Compound & Space group & observed & Theory & Result \\
\hline
tetragonal La₂IrAl₈ & P4/mmm & - & r²SCAN & E_hull 115 meV atom⁻¹; E_coh per atom 4.48 eV atom⁻¹; electronic DOS g(EF) 0.30 per eV per atom; γ_band 7.7 mJ/(mol K²); ρ_calc 5.11 g/cc; formation energy per atom including spin-orbit coupling -0.500 eV atom⁻¹ \\
monoclinic Ag₃Zn₂ & C2/m & - & r²SCAN & E_hull 15 meV atom⁻¹; E_coh per atom 2.34 eV atom⁻¹; electronic DOS g(EF) 0.24 per eV per atom; γ_band 2.75 mJ/(mol K²); ρ_calc 9.47 g/cc \\
cubic NaZn₁₃ & Fm3̄c & - & r²SCAN & E_hull 0.0 meV atom⁻¹; E_coh per atom 1.53 eV atom⁻¹; electronic DOS g(EF) 0.11 per eV per atom; γ_band 3.5 mJ/(mol K²); ρ_calc 6.60 g/cc \\
hexagonal CuAl & P6/mmm & CuAl (body-centered orthorhombic): density 5.13 g/cm³ & r²SCAN & E_hull 73 meV atom⁻¹; E_coh per atom 3.91 eV atom⁻¹; electronic DOS g(EF) 0.30 per eV per atom; γ_band 1.44 mJ/(mol K²); ρ_calc 5.05 g/cc \\
tetragonal LiZrPd & P4/nmm & - & r²SCAN & E_hull 0.0 meV atom⁻¹; E_coh per atom 4.26 eV atom⁻¹; electronic DOS g(EF) 0.38 per eV per atom; γ_band 2.70 mJ/(mol K²); ρ_calc 6.46 g/cc \\
monoclinic Sc₆AsS₅ & C2/m & - & r²SCAN & E_hull 12 meV atom⁻¹; E_coh per atom 5.51 eV atom⁻¹; electronic DOS g(EF) 0.50 per eV per atom; γ_band 14.0 mJ/(mol K²); ρ_calc 3.85 g/cc \\
monoclinic Ba₅ScTi₄O₁₅ & Cm & - & r²SCAN & E_hull 19 meV atom⁻¹; E_coh per atom 6.37 eV atom⁻¹; electronic DOS g(EF) 0.28 per eV per atom; γ_band 16.2 mJ/(mol K²); ρ_calc 5.80 g/cc \\
tetragonal CrMnPd₁₄ & P4/mmm & - & r²SCAN & E_hull 2 meV atom⁻¹; E_coh per atom 4.15 eV atom⁻¹; electronic DOS g(EF) 1.17 per eV per atom; γ_band 44.2 mJ/(mol K²); ρ_calc 11.16 g/cc \\
trigonal FePt₂O₆ & P3̄1m & - & r²SCAN & E_hull 101 meV atom⁻¹; E_coh per atom 4.46 eV atom⁻¹; electronic DOS g(EF) 0.43 per eV per atom; γ_band 9.09 mJ/(mol K²); ρ_calc 9.38 g/cc; formation energy per atom including spin-orbit coupling -0.816 eV atom⁻¹ \\
Sc2GaTe & Cmcm & - & r²SCAN & E_hull 3 meV atom⁻¹; E_coh per atom 4.31 eV atom⁻¹; electronic DOS g(EF) 0.69 per eV per atom; γ_band 6.48 mJ/(mol K²); ρ_calc 5.28 g/cc; formation energy per atom including spin-orbit coupling -1.019 eV atom⁻¹ \\
tetragonal PbEuCu₂F₈ & I422 & - & r²SCAN & E_hull 11 meV atom⁻¹; E_coh per atom 4.32 eV atom⁻¹; electronic DOS g(EF) 0.64 per eV per atom; γ_band 18.2 mJ/(mol K²); ρ_calc 6.23 g/cc; formation energy per atom including spin-orbit coupling -2.638 eV atom⁻¹ \\
orthorhombic ScNi₂Al₄ & Pnma & - & r²SCAN & E_hull 54 meV atom⁻¹; E_coh per atom 4.55 eV atom⁻¹; electronic DOS g(EF) 0.39 per eV per atom; γ_band 6.44 mJ/(mol K²); ρ_calc 4.34 g/cc \\
orthorhombic SrCa₂Au₆ & Immm & - & r²SCAN & E_hull 68 meV atom⁻¹; E_coh per atom 3.65 eV atom⁻¹; electronic DOS g(EF) 0.29 per eV per atom; γ_band 6.21 mJ/(mol K²); ρ_calc 10.51 g/cc; formation energy per atom including spin-orbit coupling -0.692 eV atom⁻¹ \\
rhombohedral InAs₃ & R3̄m & - & r²SCAN & E_hull 74 meV atom⁻¹; E_coh per atom 2.87 eV atom⁻¹; electronic DOS g(EF) 0.20 per eV per atom; γ_band 1.84 mJ/(mol K²); ρ_calc 6.00 g/cc \\
trigonal MnRhTeO₆ & P3̄1c & - & r²SCAN+U & E_hull 33 meV atom⁻¹; electronic DOS g(EF) 0.34 per eV per atom; γ_band 7.20 mJ/(mol K²); ρ_calc 6.21 g/cc; formation energy per atom including spin-orbit coupling -1.337 eV atom⁻¹ \\
rhombohedral BaAg₈Se₆ & R3̄ & - & r²SCAN+rVV10 & E_hull 109 meV atom⁻¹; E_coh per atom 3.24 eV atom⁻¹; electronic DOS g(EF) 0.72 per eV per atom; γ_band 25.3 mJ/(mol K²); ρ_calc 6.66 g/cc \\